Simulation summary

Calculations on Si–Zr–Al–O glass (23.6 at.% Si, 5.5 at.% Zr, 5.1 at.% Al and 65.8 at.% O) with r2SCAN+rVV10 (remark: a learned potential made the glass) yield a harmonic heat capacity (100 K) of 0.241 J/(g K), a harmonic heat capacity (150 K) of 0.377 J/(g K), a harmonic heat capacity (200 K) of 0.491 J/(g K), a harmonic heat capacity (250 K) of 0.584 J/(g K), a harmonic heat capacity (300 K) of 0.661 J/(g K) and a harmonic heat capacity (400 K) of 0.775 J/(g K). Calculations on Al–Y–O glass (24 at.% Al, 16 at.% Y and 60 at.% O) with r2SCAN+rVV10 (remark: a learned potential made the glass) yield a harmonic heat capacity (100 K) of 0.208 J/(g K), a harmonic heat capacity (150 K) of 0.334 J/(g K), a harmonic heat capacity (200 K) of 0.438 J/(g K), a harmonic heat capacity (250 K) of 0.519 J/(g K), a harmonic heat capacity (300 K) of 0.580 J/(g K) and a harmonic heat capacity (400 K) of 0.663 J/(g K). With r2SCAN+rVV10, we obtain for Sn–Ga–Si–Zn–O glass (18.4 at.% Sn, 9.8 at.% Ga, 4.3 at.% Si, 3.6 at.% Zn and 63.8 at.% O) (remark: a learned potential made the glass) a harmonic heat capacity (500 K) of 0.514 J/(g K) and a harmonic heat capacity (600 K) of 0.534 J/(g K). With r2SCAN+rVV10, we obtain for amorphous Ti63Nb24La13 oxide (remark: a learned potential made the glass) a harmonic heat capacity (100 K) of 0.214 J/(g K), a harmonic heat capacity (150 K) of 0.333 J/(g K), a harmonic heat capacity (200 K) of 0.425 J/(g K), a harmonic heat capacity (250 K) of 0.495 J/(g K), a harmonic heat capacity (300 K) of 0.546 J/(g K) and a harmonic heat capacity (400 K) of 0.613 J/(g K). Calculations on Si–Ca–Ba–O–N glass (30.9 at.% Si, 10.6 at.% Ca, 2.6 at.% Ba, 17.9 at.% O and 38 at.% N) with r2SCAN+rVV10 (remark: a learned potential made the glass) yield a harmonic heat capacity (500 K) of 0.816 J/(g K) and a harmonic heat capacity (600 K) of 0.865 J/(g K). Calculations on Hf–Si–La–O glass (18 at.% Hf, 9 at.% Si, 7.6 at.% La and 65.4 at.% O) with r2SCAN+rVV10 (remark: a learned potential made the glass) yield a harmonic heat capacity (100 K) of 0.141 J/(g K), a harmonic heat capacity (150 K) of 0.206 J/(g K), a harmonic heat capacity (200 K) of 0.258 J/(g K), a harmonic heat capacity (250 K) of 0.297 J/(g K), a harmonic heat capacity (300 K) of 0.326 J/(g K) and a harmonic heat capacity (400 K) of 0.366 J/(g K). With r2SCAN+rVV10, we obtain for amorphous Zr61Sr39 oxide (remark: a learned potential made the glass) a harmonic heat capacity (100 K) of 0.202 J/(g K), a harmonic heat capacity (150 K) of 0.296 J/(g K), a harmonic heat capacity (200 K) of 0.365 J/(g K), a harmonic heat capacity (250 K) of 0.414 J/(g K), a harmonic heat capacity (300 K) of 0.448 J/(g K) and a harmonic heat capacity (400 K) of 0.491 J/(g K). Calculations on AgInSe glass (atomic ratio Ag:In:Se = 22:7:71) with r2SCAN+rVV10 (remark: a learned potential made the glass) yield a harmonic heat capacity (100 K) of 0.219 J/(g K), a harmonic heat capacity (150 K) of 0.249 J/(g K), a harmonic heat capacity (200 K) of 0.263 J/(g K), a harmonic heat capacity (250 K) of 0.270 J/(g K), a harmonic heat capacity (300 K) of 0.274 J/(g K) and a harmonic heat capacity (400 K) of 0.278 J/(g K). With r2SCAN+rVV10, we obtain for SbSe glass (atomic ratio Sb:Se = 18:82) (remark: a learned potential made the glass) a harmonic heat capacity (100 K) of 0.216 J/(g K), a harmonic heat capacity (150 K) of 0.249 J/(g K), a harmonic heat capacity (200 K) of 0.264 J/(g K), a harmonic heat capacity (250 K) of 0.272 J/(g K), a harmonic heat capacity (300 K) of 0.276 J/(g K) and a harmonic heat capacity (400 K) of 0.281 J/(g K). Calculations on Si–Ti–Al–O glass (26.7 at.% Si, 4.4 at.% Ti, 2.7 at.% Al and 66.2 at.% O) with r2SCAN+rVV10 (remark: a learned potential made the glass) yield a harmonic heat capacity (100 K) of 0.265 J/(g K), a harmonic heat capacity (150 K) of 0.413 J/(g K), a harmonic heat capacity (200 K) of 0.536 J/(g K), a harmonic heat capacity (250 K) of 0.640 J/(g K), a harmonic heat capacity (300 K) of 0.726 J/(g K) and a harmonic heat capacity (400 K) of 0.857 J/(g K). With r2SCAN+rVV10, we obtain for Sn–Ga–Zn–Al–O glass (15.1 at.% Sn, 8.5 at.% Ga, 8.5 at.% Zn, 6.6 at.% Al and 61.3 at.% O) (remark: a learned potential made the glass) a harmonic heat capacity (500 K) of 0.538 J/(g K) and a harmonic heat capacity (600 K) of 0.557 J/(g K). With r2SCAN+rVV10, we obtain for Hf–Si–Zr–O glass (22.3 at.% Hf, 8.7 at.% Si, 2.3 at.% Zr and 66.7 at.% O) (remark: a learned potential made the glass) a harmonic heat capacity (500 K) of 0.391 J/(g K) and a harmonic heat capacity (600 K) of 0.407 J/(g K). With r2SCAN+rVV10, we obtain for PSeS glass (atomic ratio P:Se:S = 5:68:27) (remark: a learned potential made the glass) a harmonic heat capacity (500 K) of 0.379 J/(g K) and a harmonic heat capacity (600 K) of 0.382 J/(g K). Calculations on amorphous Zr73W27 with r2SCAN meta-GGA (remark: a learned potential made the glass) yield a harmonic heat capacity (500 K) of 0.212 J/(g K) and a harmonic heat capacity (600 K) of 0.213 J/(g K). Calculations on amorphous Ni54Pt28Al18 with r2SCAN meta-GGA (remark: a learned potential made the glass; some cells are partly ordered) yield a harmonic heat capacity (100 K) of 0.161 J/(g K), a harmonic heat capacity (150 K) of 0.208 J/(g K), a harmonic heat capacity (200 K) of 0.232 J/(g K), a harmonic heat capacity (250 K) of 0.245 J/(g K), a harmonic heat capacity (300 K) of 0.253 J/(g K) and a harmonic heat capacity (400 K) of 0.262 J/(g K). With r2SCAN+rVV10, we obtain for Hf–Zr–Ta–Al–O glass (15.6 at.% Hf, 9.3 at.% Zr, 4.3 at.% Ta, 4 at.% Al and 66.7 at.% O) (remark: a learned potential made the glass) a harmonic heat capacity (100 K) of 0.132 J/(g K), a harmonic heat capacity (150 K) of 0.202 J/(g K), a harmonic heat capacity (200 K) of 0.257 J/(g K), a harmonic heat capacity (250 K) of 0.299 J/(g K), a harmonic heat capacity (300 K) of 0.330 J/(g K) and a harmonic heat capacity (400 K) of 0.371 J/(g K).